{"formula": "BaCuGa₂(1 1 0) surface", "sg": "Cmcm", "case": "film thickness 7.8 Å", "xc": "SOGGA", "remark": "doubtful: it includes the strain energy of another functional's geometry", "surface energy [J/m²]": 1.02}
{"formula": "yttrium hexaboride (YB₆)", "sg": "Pm3̄m", "case": "(1 0 0) facet", "xc": "r2SCAN", "surface energy [J/m²]": 2.11}
{"formula": "gamma-calcium orthogermanate(1 1 0) surface", "case": "GeO termination above 2 O and O", "xc": "r2SCAN", "surface energy [J/m²]": 1.38}
{"formula": "columbite-type nickel metavanadate(1 1 0) surface", "case": "VO termination above O", "xc": "r2SCAN+U", "surface energy [J/m²]": 0.91}
{"formula": "Ni₂Pd₂Pt₅(1 0 7) surface", "sg": "I4/mmm", "xc": "r2SCAN", "surface energy [J/m²]": 1.78}
{"formula": "Hg2ZnTe2S", "sg": "Cmc21", "case": "(310) surface", "xc": "r2SCAN+rVV10", "surface energy [J/m²]": 0.29}
{"formula": "OY₃Zr(1 1 1) surface", "sg": "Pm3̄m", "xc": "r2SCAN+rVV10", "surface energy [J/m²]": 1.32}
{"formula": "Bi₃O₁₁Rh₃(101̄2) surface", "sg": "P3̄m1", "xc": "r2SCAN", "surface energy [J/m²]": 0.93}
{"formula": "AlIr₃Mn₄(1 1 6) surface", "sg": "I4̄m2", "xc": "r2SCAN", "surface energy [J/m²]": 2.11}
{"formula": "titanium(III) oxide (Ti₂O₃)", "sg": "Immm", "case": "(1 0 3) facet, TiO termination above O", "xc": "r2SCAN+U", "surface energy [J/m²]": 1.12}
{"formula": "IrO₆Sr₂V(2 1 1) surface", "sg": "I4/m", "xc": "r2SCAN+U", "remark": "may be polar", "surface energy [J/m²]": 1.29}
{"formula": "Se₃Sn(1 0 0) surface", "sg": "P2₁/m", "case": "film thickness 16.8 Å", "xc": "rev-vdW-DF2", "remark": "doubtful: it includes the strain energy of another functional's geometry", "surface energy [J/m²]": 0.30}
{"formula": "BiInSn₃(1 0 0) surface", "sg": "P2₁/m", "case": "film thickness 7.7 Å", "xc": "r2SCAN", "remark": "doubtful: it includes the strain energy of another functional's geometry", "surface energy [J/m²]": 0.29}
{"formula": "Co6Ni3Cu", "sg": "Amm2", "case": "(010) surface, 12.3 Å film", "xc": "HSEsol", "remark": "doubtful: it includes the strain energy of another functional's geometry", "surface energy [J/m²]": 2.29}
{"formula": "Al₄ScV₂(1 1 0) surface", "sg": "I4/mmm", "xc": "PBEsol", "surface energy [J/m²]": 1.94}
{"formula": "Ga₂Mn₅Si(1 0 0) surface", "sg": "I4/mmm", "xc": "r2SCAN", "surface energy [J/m²]": 1.55}